Computed values

compound  space group  system  functional  remark  result
(100)-oriented As2Se3 surface  P21/m  -  r²SCAN+D4  -  E_surf 0.16 J/m^2
CrTa2SeS5  Cm  -  r²SCAN+rVV10  -  K0 46 GPa
Ba3Al2P4  C2/c  electrons  HSE06 + SOC  -  peak relaxation-time-normalized power factor at 300 K with S at least 100 μV K⁻¹ in absolute value 8.7 ×10¹⁰ W/(m K² s)
tetragonal Ga2AsP (100) [zincblende (110)]/tetragonal AlInP2 (112) [zincblende (110)], lattice match 3  -  -  r²SCAN+rVV10  not checked against measurements  valence band offset of Ga2AsP with respect to AlInP2 0.42 eV; conduction band offset of Ga2AsP with respect to AlInP2 0.01 eV
Mg2SSe  P-4m2  +1% biaxial strain in the (100) plane  rSCAN  -  volume 24.5 Å^3/atom
Ba2Pt4AuAs3  P-4m2  -  r²SCAN  -  R at λ = 450 nm 42 %; R at λ = 550 nm 51 %; R at λ = 633 nm 48 %; R at λ = 650 nm 46 %
corundum V2O3  R-3c  -  r²SCAN  doubtful: the cell's symmetry or starting geometry may have kept it from a lower structure  lowest zone-center optical phonon frequency (negative if imaginary) 163.4 cm⁻¹
KNa4Pd3F12  Im-3  -  r²SCAN  -  Curie temperature 20 K; mean-field transition temperature TMF 29 K; Curie–Weiss θ 29 K; magnon energy bandwidth 84 meV
SrPd6SiAs3  P-6m2  -  r²SCAN  -  g(EF) 0.57 per eV per atom
WTa3Co7Cu  P3m1  -  mBEEF  -  net magnetization 0.78 μB/atom
HfPdAu2  Pmmn  -  r²SCAN  -  formation energy from the elements -0.65 eV/atom
Cu2Li2MoO4  C2/m  -  GGA-PBEsol  -  lowest zone-center optical phonon frequency (negative if imaginary) 91.24 cm⁻¹